Computed values

Calculations on monoclinic Sr3Pt3In (C2/m, monoclinic) with DFT-r2SCAN yield a plasma frequency of 2.84 eV, a r.m.s. Fermi speed of 4.77 ×10⁵ m/s, a bulk resistivity × electron mean free path of 31.6 ×10⁻¹⁶ Ω m², a smallest principal plasma frequency of 2.47 eV, a max. plasma freq. of 3.21 eV and a ρλ product along the best axis of 25.6 ×10⁻¹⁶ Ω m².
Calculations on rhombohedral Lu3Pt4 (R-3, rhombohedral) with DFT-r2SCAN yield a plasma frequency of 3.20 eV, a r.m.s. Fermi speed of 4.79 ×10⁵ m/s, a bulk resistivity × electron mean free path of 24.8 ×10⁻¹⁶ Ω m², a smallest principal plasma frequency of 3.16 eV, a max. plasma freq. of 3.29 eV and a ρλ product along the best axis of 22.7 ×10⁻¹⁶ Ω m².
With DFT-r2SCAN, we obtain for tetragonal DyPt3B (P4mm, tetragonal) a plasma frequency of 4.18 eV, a r.m.s. Fermi speed of 8.13 ×10⁵ m/s, a bulk resistivity × electron mean free path of 24.2 ×10⁻¹⁶ Ω m², a smallest principal plasma frequency of 4.01 eV, a max. plasma freq. of 4.50 eV and a ρλ product along the best axis of 20.1 ×10⁻¹⁶ Ω m².
Calculations on CaZn2AlSi (Imm2) with DFT-r2SCAN yield a plasma frequency of 4.84 eV, a r.m.s. Fermi speed of 8.97 ×10⁵ m/s, a bulk resistivity × electron mean free path of 20.1 ×10⁻¹⁶ Ω m², a smallest principal plasma frequency of 2.92 eV, a max. plasma freq. of 5.64 eV and a ρλ product along the best axis of 15.1 ×10⁻¹⁶ Ω m².
With DFT-r2SCAN, we obtain for rhombohedral Ba3Pd7Au2 (R-3m, rhombohedral) a plasma frequency of 1.67 eV, a r.m.s. Fermi speed of 3.11 ×10⁵ m/s, a bulk resistivity × electron mean free path of 60.7 ×10⁻¹⁶ Ω m², a smallest principal plasma frequency of 1.64 eV, a max. plasma freq. of 1.71 eV and a ρλ product along the best axis of 60.1 ×10⁻¹⁶ Ω m².
With r²SCAN+rVV10, we obtain for rhombohedral Y3In3TiSe8 (R-3m, rhombohedral) a plasma frequency of 0.55 eV, a r.m.s. Fermi speed of 2.28 ×10⁵ m/s, a bulk resistivity × electron mean free path of 432 ×10⁻¹⁶ Ω m², a smallest principal plasma frequency of 0.53 eV, a max. plasma freq. of 0.59 eV and a ρλ product along the best axis of 420 ×10⁻¹⁶ Ω m².
Calculations on TaNi12Sn3 (P4/mmm) with DFT-r2SCAN yield a plasma frequency of 2.03 eV, a r.m.s. Fermi speed of 3.01 ×10⁵ m/s, a bulk resistivity × electron mean free path of 36.9 ×10⁻¹⁶ Ω m², a smallest principal plasma frequency of 1.24 eV, a max. plasma freq. of 2.32 eV and a ρλ product along the best axis of 27.7 ×10⁻¹⁶ Ω m².
Calculations on orthorhombic V3PtC (Imma, orthorhombic) with DFT-r2SCAN yield a plasma frequency of 2.24 eV, a r.m.s. Fermi speed of 2.59 ×10⁵ m/s, a bulk resistivity × electron mean free path of 27.0 ×10⁻¹⁶ Ω m², a smallest principal plasma frequency of 2.23 eV, a max. plasma freq. of 2.26 eV and a ρλ product along the best axis of 26.3 ×10⁻¹⁶ Ω m².
Calculations on tetragonal Y3P2Se (I4/mmm, tetragonal) with DFT-r2SCAN yield a plasma frequency of 4.31 eV, a r.m.s. Fermi speed of 8.17 ×10⁵ m/s, a bulk resistivity × electron mean free path of 22.0 ×10⁻¹⁶ Ω m², a smallest principal plasma frequency of 4.14 eV, a max. plasma freq. of 4.39 eV and a ρλ product along the best axis of 20.8 ×10⁻¹⁶ Ω m².
Calculations on monoclinic ScHf2NbN4 (P2/m, monoclinic) with DFT-r2SCAN yield a plasma frequency of 6.11 eV, a r.m.s. Fermi speed of 7.07 ×10⁵ m/s, a bulk resistivity × electron mean free path of 9.85 ×10⁻¹⁶ Ω m², a smallest principal plasma frequency of 4.89 eV, a max. plasma freq. of 7.25 eV and a ρλ product along the best axis of 7.58 ×10⁻¹⁶ Ω m².
Calculations on RbPuIrO6 (C2/m) with r²SCAN+U yield a plasma frequency of 1.86 eV, a r.m.s. Fermi speed of 4.30 ×10⁵ m/s, a bulk resistivity × electron mean free path of 62.4 ×10⁻¹⁶ Ω m², a smallest principal plasma frequency of 0.92 eV, a max. plasma freq. of 2.77 eV and a ρλ product along the best axis of 28.0 ×10⁻¹⁶ Ω m².
With DFT-r2SCAN, we obtain for tetragonal BaSr2Mg3 (P4/mmm, tetragonal) a plasma frequency of 3.73 eV, a r.m.s. Fermi speed of 5.03 ×10⁵ m/s, a bulk resistivity × electron mean free path of 20.0 ×10⁻¹⁶ Ω m², a smallest principal plasma frequency of 3.34 eV, a max. plasma freq. of 3.91 eV and a ρλ product along the best axis of 17.9 ×10⁻¹⁶ Ω m².
Calculations on tetragonal Cu2Ag7 (I4/mmm, tetragonal) with DFT-r2SCAN yield a plasma frequency of 8.46 eV, a r.m.s. Fermi speed of 12.9 ×10⁵ m/s, a bulk resistivity × electron mean free path of 9.10 ×10⁻¹⁶ Ω m², a smallest principal plasma frequency of 8.41 eV, a max. plasma freq. of 8.49 eV and a ρλ product along the best axis of 8.77 ×10⁻¹⁶ Ω m².
Calculations on hexagonal MgAuAl (P-62m, hexagonal) with DFT-r2SCAN yield a plasma frequency of 6.23 eV, a r.m.s. Fermi speed of 8.78 ×10⁵ m/s, a bulk resistivity × electron mean free path of 11.9 ×10⁻¹⁶ Ω m², a smallest principal plasma frequency of 6.22 eV, a max. plasma freq. of 6.23 eV and a ρλ product along the best axis of 11.5 ×10⁻¹⁶ Ω m².
Calculations on hexagonal TiRhPd (P6_3/mmc, hexagonal) with DFT-r2SCAN yield a plasma frequency of 3.98 eV, a r.m.s. Fermi speed of 3.20 ×10⁵ m/s, a bulk resistivity × electron mean free path of 10.7 ×10⁻¹⁶ Ω m², a smallest principal plasma frequency of 3.97 eV, a max. plasma freq. of 3.98 eV and a ρλ product along the best axis of 8.71 ×10⁻¹⁶ Ω m².
With DFT-r2SCAN, we obtain for trigonal CrMnGaC (P-3m1, trigonal) a plasma frequency of 2.19 eV, a r.m.s. Fermi speed of 2.36 ×10⁵ m/s, a bulk resistivity × electron mean free path of 26.0 ×10⁻¹⁶ Ω m², a smallest principal plasma frequency of 1.41 eV, a max. plasma freq. of 2.49 eV and a ρλ product along the best axis of 20.8 ×10⁻¹⁶ Ω m².
Calculations on orthorhombic Y2PdPt (Pmn2_1, orthorhombic) with DFT-r2SCAN yield a plasma frequency of 3.64 eV, a r.m.s. Fermi speed of 4.27 ×10⁵ m/s, a bulk resistivity × electron mean free path of 16.7 ×10⁻¹⁶ Ω m², a smallest principal plasma frequency of 3.03 eV, a max. plasma freq. of 4.06 eV and a ρλ product along the best axis of 13.7 ×10⁻¹⁶ Ω m².
Calculations on monoclinic LaMnZn11 (C2/m, monoclinic) with DFT-r2SCAN yield a plasma frequency of 3.40 eV, a r.m.s. Fermi speed of 5.54 ×10⁵ m/s, a bulk resistivity × electron mean free path of 25.9 ×10⁻¹⁶ Ω m², a smallest principal plasma frequency of 2.83 eV, a max. plasma freq. of 4.12 eV and a ρλ product along the best axis of 19.3 ×10⁻¹⁶ Ω m².
Calculations on tetragonal Au5GeSb4 (I4/mmm, tetragonal) with DFT-r2SCAN yield a plasma frequency of 8.78 eV, a r.m.s. Fermi speed of 12.1 ×10⁵ m/s, a bulk resistivity × electron mean free path of 8.05 ×10⁻¹⁶ Ω m², a smallest principal plasma frequency of 8.04 eV, a max. plasma freq. of 9.13 eV and a ρλ product along the best axis of 7.46 ×10⁻¹⁶ Ω m².
Calculations on orthorhombic Fe3RhIr2 (Cmmm, orthorhombic) with DFT-r2SCAN yield a plasma frequency of 1.95 eV, a r.m.s. Fermi speed of 2.77 ×10⁵ m/s, a bulk resistivity × electron mean free path of 42.9 ×10⁻¹⁶ Ω m², a smallest principal plasma frequency of 1.74 eV, a max. plasma freq. of 2.29 eV and a ρλ product along the best axis of 27.6 ×10⁻¹⁶ Ω m².
Calculations on TaCrRh6 (P4/mmm) with DFT-r2SCAN yield a plasma frequency of 4.39 eV, a r.m.s. Fermi speed of 3.69 ×10⁵ m/s, a bulk resistivity × electron mean free path of 10.3 ×10⁻¹⁶ Ω m², a smallest principal plasma frequency of 4.11 eV, a max. plasma freq. of 4.89 eV and a ρλ product along the best axis of 8.19 ×10⁻¹⁶ Ω m².
Calculations on orthorhombic Ti3Mo3B4 (Amm2, orthorhombic) with DFT-r2SCAN yield a plasma frequency of 3.81 eV, a r.m.s. Fermi speed of 4.28 ×10⁵ m/s, a bulk resistivity × electron mean free path of 15.0 ×10⁻¹⁶ Ω m², a smallest principal plasma frequency of 3.00 eV, a max. plasma freq. of 5.04 eV and a ρλ product along the best axis of 8.76 ×10⁻¹⁶ Ω m².
Calculations on orthorhombic LaPdPtZn2 (Imm2, orthorhombic) with DFT-r2SCAN yield a plasma frequency of 4.23 eV, a r.m.s. Fermi speed of 5.27 ×10⁵ m/s, a bulk resistivity × electron mean free path of 15.6 ×10⁻¹⁶ Ω m², a smallest principal plasma frequency of 3.72 eV, a max. plasma freq. of 4.58 eV and a ρλ product along the best axis of 13.8 ×10⁻¹⁶ Ω m².
With DFT-r2SCAN, we obtain for LaY5Rh6 (Immm) a plasma frequency of 3.89 eV, a r.m.s. Fermi speed of 4.78 ×10⁵ m/s, a bulk resistivity × electron mean free path of 17.1 ×10⁻¹⁶ Ω m², a smallest principal plasma frequency of 3.54 eV, a max. plasma freq. of 4.12 eV and a ρλ product along the best axis of 15.3 ×10⁻¹⁶ Ω m².
With DFT-r2SCAN, we obtain for cubic Sc3Ni6Zn2 (Im-3m, cubic) a plasma frequency of 2.65 eV, a r.m.s. Fermi speed of 2.99 ×10⁵ m/s and a bulk resistivity × electron mean free path of 21.6 ×10⁻¹⁶ Ω m².
With DFT-r2SCAN, we obtain for Ni2MnIn (Fm-3m) a plasma frequency of 6.69 eV, a r.m.s. Fermi speed of 5.28 ×10⁵ m/s, a bulk resistivity × electron mean free path of 7.48 ×10⁻¹⁶ Ω m² and a current spin polarisation P of 58 %.
With DFT-r2SCAN, we obtain for hexagonal Zr5Ge4 (P6_3/mcm, hexagonal) a plasma frequency of 3.01 eV, a r.m.s. Fermi speed of 3.92 ×10⁵ m/s, a bulk resistivity × electron mean free path of 22.6 ×10⁻¹⁶ Ω m², a smallest principal plasma frequency of 2.42 eV, a max. plasma freq. of 3.94 eV and a ρλ product along the best axis of 14.7 ×10⁻¹⁶ Ω m².
With DFT-r2SCAN, we obtain for tetragonal Hf3Fe2Ir (P4/mmm, tetragonal) a plasma frequency of 4.12 eV, a r.m.s. Fermi speed of 5.13 ×10⁵ m/s, a bulk resistivity × electron mean free path of 15.5 ×10⁻¹⁶ Ω m², a smallest principal plasma frequency of 3.97 eV, a max. plasma freq. of 4.41 eV and a ρλ product along the best axis of 14.8 ×10⁻¹⁶ Ω m².
Calculations on triclinic Cu2V3W(PO4)6 (P1, triclinic) with r²SCAN+U yield a plasma frequency of 0.23 eV, a r.m.s. Fermi speed of 0.24 ×10⁵ m/s, a bulk resistivity × electron mean free path of 251 ×10⁻¹⁶ Ω m², a smallest principal plasma frequency of 0.17 eV, a max. plasma freq. of 0.28 eV and a ρλ product along the best axis of 171 ×10⁻¹⁶ Ω m².
Calculations on tetragonal SmCuSb2 (P4/nmm, tetragonal) with DFT-r2SCAN yield a plasma frequency of 5.02 eV, a r.m.s. Fermi speed of 8.70 ×10⁵ m/s, a bulk resistivity × electron mean free path of 20.1 ×10⁻¹⁶ Ω m², a smallest principal plasma frequency of 1.96 eV, a max. plasma freq. of 5.99 eV and a ρλ product along the best axis of 14.7 ×10⁻¹⁶ Ω m².
Calculations on CePtAl (Pnma) with DFT-r2SCAN yield a plasma frequency of 2.30 eV, a r.m.s. Fermi speed of 2.25 ×10⁵ m/s, a bulk resistivity × electron mean free path of 26.6 ×10⁻¹⁶ Ω m², a smallest principal plasma frequency of 2.03 eV, a max. plasma freq. of 2.53 eV and a ρλ product along the best axis of 22.4 ×10⁻¹⁶ Ω m².
Calculations on monoclinic La6PtP2S3 (C2/m, monoclinic) with r²SCAN+rVV10 yield a plasma frequency of 2.28 eV, a r.m.s. Fermi speed of 3.06 ×10⁵ m/s, a bulk resistivity × electron mean free path of 32.5 ×10⁻¹⁶ Ω m², a smallest principal plasma frequency of 1.73 eV, a max. plasma freq. of 2.70 eV and a ρλ product along the best axis of 25.3 ×10⁻¹⁶ Ω m².